formula & space group & system & theory & remark & result \\
\hline
ZnCdTe$_{2}$ & Cm & - & r2SCAN+rVV10 & - & valence-band separation E$_{v1}$ − E$_{v2}$ 0.01 eV \\
O3-CoNaO$_{2}$ & - & -1% axial strain in the [1$\bar{1}$00] direction & GGA-PBEsol & doubtful & m$_{h}$* (harmonic average over directions) 4.125 mₑ \\
SnLi$_{2}$O$_{3}$ & Cmmm & +2.4% strain along the [100] axis, no transverse cell relaxation & r²SCAN & - & lowest zone-center optical phonon frequency (negative if imaginary) 235.4 cm⁻¹ \\
Cu$_{0.625}$Ag$_{0.375}$AlTe$_{2}$ & I$\bar{4}$2d & random alloy & r2SCAN+rVV10 & - & average Cu–Te nearest-neighbor distance 2.58 angstrom; average Ag–Te nearest-neighbor distance 2.75 angstrom \\
TaLiF$_{6}$ & R$\bar{3}$ & (01$\bar{1}$2) face, F termination above 2 F & r²SCAN & - & E$_{surf}$ 0.1 J/m² \\
Tb6TcO12 & R-3 & - & r²SCAN & - & mean atomic volume 14 Å3/atom \\
SnLiKSe$_{2}$ & C2/m & - & HSE & - & computed smallest valence-to-conduction band separation at the same k-point 1.90 eV; computed band gap including spin-orbit coupling 1.59 eV; computed smallest direct gap including spin–orbit coupling (SOC) 1.85 eV \\
FeMn$_{3}$Ge$_{2}$ & Ibam & - & r²SCAN & - & shear modulus μ 30 GPa; Young's modulus of elasticity 81 GPa \\
C$_{14}$H$_{18}$N$_{12}$O$_{8}$Zn & P$\bar{1}$ & - & r2SCAN+rVV10 & - & nearest-neighbour O–H distance 0.97 angstrom; nearest-neighbour C–H distance 1.08 angstrom; nearest-neighbour C–O distance 1.25 angstrom; NN N–N separation 1.31 angstrom; nearest-neighbour C–N distance 1.33 angstrom; nearest-neighbour Zn–O distance 2.07 angstrom \\
ZrKRbTe$_{3}$ & C2/m & - & r2SCAN+rVV10 with independent particles and HSE06's gap, at long wavelengths & - & Δn(ω→0) in the IPA 0.209; independent-particle refractive index in the long-wavelength limit 2.69 \\
tetragonal BaO$_{2}$ & I4/mmm & Cl$_{O}$ & r2SCAN with HSE06 band edges & - & number of unpaired electrons in the +1 charge state 0.00; number of unpaired electrons in the 0 charge state 1; number of unpaired electrons in the -1 charge state 0.00 \\
Rb2Sb4S7 & P21/c & - & r2SCAN+rVV10 & - & energy above the hull (EAH) 6 meV/atom; cohesive energy 3.31 eV atom⁻¹; ρ$_{calc}$ 4.00 g/cm³; ΔH$_{f}$ (incl. SOC) -0.657 eV atom⁻¹ \\
TiAgCu$_{3}$Te$_{4}$ & I222 & -2.4% (001) biaxial strain & r²SCAN & - & computed E$_{g}$ (direct) 1.196 eV \\
Fe$_{4}$Sr$_{2}$GeP$_{3}$ & P4mm & - & r²SCAN & - & magnetic moment 0.0 μB per atom \\
InLaS$_{3}$ & Pnma & at T = 600 K & r²SCAN & - & cutoff frequency for 50% of the phonon heat transport in 100 nm grains 52 cm⁻¹; cutoff frequency for 90% of the phonon heat transport in 100 nm grains 153 cm⁻¹ \\
CaP$_{3}$ & C2/m & - & r²SCAN & - & electron effective mass m$_{n}$* (density of states) 0.72 mₑ; effective DOS N$_{c}$ (T = 300 K) 1.5e+19 per cm³; energy separation to the next conduction band 0.80 eV; effective mass (holes) 0.49 mₑ; effective hole mass for density of states calculations 0.90 mₑ; effective DOS N$_{v}$ (T = 300 K) 2.1e+19 per cm³ \\